First-principles data

formula, space group, system, method, remark, result
bcc Na, -, "+1% biaxial strain in the (110) plane, other dimensions held", PBEsol, doubtful, mean distance to the nearest neighbour 3.625 Å; shortest distance from Na to its first shell of neighbours 3.625 Å; longest distance from Na to its first shell of neighbours 3.649 Å
PtNa2Te2, Immm, -, r2SCAN+rVV10, -, density 6.13 g/cm³; energy above competing phases 45 meV/atom; cohesive energy 3.44 eV/atom
TlPdCa, P-62m, -, r²SCAN, -, net moment 0.0 μB per atom
In3P2As, I-4m2, -, GFN1-xTB (tight binding), -, elastic constant C44 26.27 GPa; Poisson's ratio (Hill average) 0.349; Vickers hardness (empirical estimate) 3.170 GPa; longitudinal speed of sound in a polycrystal 4.284 km/s; transverse speed of sound in a polycrystal 2.064 km/s; elastic Debye temperature 230.2 K
Ag2SrGe2, I4/mmm, -, rev-vdW-DF2, -, energy of formation -0.3 eV per atom
rock-salt ScP, Fm-3m, -, PBEsol, -, electrons' mean free path at 300 K 30.55 nm
GaScN2, R-3m, "neutral gallium antisite on the scandium site (Ga_Sc), 28-atom cell", PBE, -, mean outward shift of the defect site's first shell of neighbours -0.047 Å; largest shift of a host atom 0.060 Å
CrAgLiO4, I-4, no spin, r²SCAN, -, energy of formation -1.6 eV per atom
HfCl4, P2/c, -, PBE+D3(BJ), -, static permittivity 6
BiSrCsCl6, P312, -, r2SCAN+rVV10, -, density 3.16 g/cm³; energy above competing phases 66 meV/atom; cohesive energy 3.49 eV/atom
Fe3InO6, R3, -, PBE+U, -, largest spin moment on one atom 4.221 μB
NbTaC, P3m1, -, r²SCAN, -, lowest optical phonon at the zone centre (negative if imaginary) 142.2 cm⁻¹
GaInS2, R3m, -, PBE+D3(BJ), -, mean electron mass 0.16 electron masses
CuMgSr, Pnma, -, r²SCAN, -, net moment 0.0 μB per atom
ThCO4, I41/amd, -, r²SCAN, -, Debye mean of the sound speeds 2.77 km/s; highest sound speed in any direction 8.00 km/s; lowest sound speed in any direction 0.90 km/s; acoustic impedance of a polycrystal 42.0 MRayl; least lattice thermal conductivity at 300 K by Cahill's model 1.03 W/(m K)
Au3Cu, Pm-3m, -, PBEsol with the coupling to phonons, -, Sommerfeld coefficient γ 3.39 mJ/(mol K²)
InLuKF7, Amm2, -, r²SCAN, -, static permittivity 9
"InSe:P ([P] = 10^17.45 cm⁻³, growth temperature 650 °C, anion share 1)", -, -, r2SCAN, -, log10 of the holes per cm³ 17.09; acceptor level 0.109 eV; log10 of the solubility per cm³ 17.09; supersaturation 0.0713 eV
La2GeICl, R3m, -, r2SCAN+D4, -, exfoliation energy 9.5 meV/Å²
Hf5Lu2O13, P1, -, HSE06, -, volume 12 Å³ per atom
BN, -, "neutral boron vacancy (V_B) in a sheet, 32-atom cell", PBE, -, net spin moment of the cell 3 μB; largest spin moment on one atom 0.407 μB
Ni2K5F11, P4mm, -, r2SCAN+U, -, energy of formation -2.5 eV per atom
MgIn2Se4, P21/m, "gap: HSE06, wavelength: 1550, thickness: 500", "r2SCAN with independent particles and HSE06's gap, at 1550 nm", -, "refractive index at 1550 nm, if that lies below the direct gap 2.54; birefringence at 1550 nm, if that lies below the direct gap 0.021"
PaLu2S4, P2/m, -, r²SCAN, -, bulk modulus 69 GPa
ZrMoP, P-62m, (10-10) surface, PBE, -, work function 3.7 eV
BeMnGe, P63/mmc, -, r2SCAN+rVV10, -, net moment 0.0 μB per atom
α-CaH2, -, -, HSE06, -, theoretical least direct gap 4.87 eV
CrBa2O4, Pnma, -, r²SCAN, -, magnetisation 0.00 T; lead of parallel spins over the best other order -1 meV per magnetic atom
cubic Mg2Si, -, -1.5% biaxial strain in the (001) plane, PBEsol+D3(BJ), -, lowest optical phonon at the zone centre (negative if imaginary) 287.8 cm⁻¹
cubic PbZrO3, Pm-3m, -, r²SCAN, -, mean electron mass 0.29 electron masses
half-Heusler BiNiMg, F-43m, -, LDA, -, density of states within about 0.2 eV of the Fermi level 0.462 states/eV per atom; mean Fermi velocity 7.033 10⁵ m/s
Rb2(BF4)(HF2), R3m, -, r2SCAN+rVV10, -, density 2.91 g/cm³; energy above competing phases 63 meV/atom; cohesive energy 4.45 eV/atom